Simulation summary

1. Ga2AlSb2As in #44: SevenNet-0 (machine-learned potential) volume of the conventional unit cell (12 atoms) 332.6 Å³
2. ZrW2NbC4 in #12: SevenNet-0 (machine-learned potential) volume of the conventional unit cell (Z = 2) 180.9 Å³, volume per atom 11.30 Å³
3. Fe5CoRh2 in I4/mmm: LDA volume of the conventional unit cell 187.7 Å³, number of formula units Z 2
4. VCrNi8 in #83: HSE06 volume of the conventional unit cell (Z = 1) 105.8 Å³, volume per atom 10.58 Å³
5. Y5Sn3 in #193: PBE volume of the conventional unit cell 459.0 Å³, number of formula units Z 2
6. InSnSb in P3m1: r2SCAN+rVV10 volume of the conventional unit cell (Z = 1) 86.31 Å³, volume per atom 28.77 Å³
7. ZrCu in #221: r2SCAN volume of the conventional unit cell (Z = 1) 34.72 Å³
8. Mg4NiRh3 in R-3m: r2SCAN volume of the conventional unit cell (hexagonal axes) 347.5 Å³, number of atoms in the cell 24
9. Mg2Cd3InCu2 in #21: PBEsol volume of the conventional unit cell (16 atoms) 287.2 Å³
10. CaAgBi in P63mc: r2SCAN volume of the conventional unit cell (Z = 2) 159.6 Å³
11. ordered Cd0.5Zn0.5S0.5Se0.5 in #156: PBEsol volume of the conventional unit cell (12 atoms) 282.0 Å³
12. antiperovskite Ba3SnO in Pm-3m: BEEF-vdW volume of the conventional unit cell 167.1 Å³, number of atoms in the cell 5, volume per atom 33.42 Å³
13. BaCuAs in #187: PET-OMAD-S (machine-learned potential) volume of the conventional unit cell (3 atoms) 72.98 Å³
14. TiNbN2 in #123: r2SCAN volume of the conventional unit cell (Z = 1) 40.64 Å³, volume per atom 10.16 Å³
15. BaHfTe3 in #62: r2SCAN+rVV10 volume of the conventional unit cell 679.0 Å³, number of atoms in the cell 20
16. Ta2W2Re in I4mm: r2SCAN volume of the conventional unit cell (10 atoms) 163.9 Å³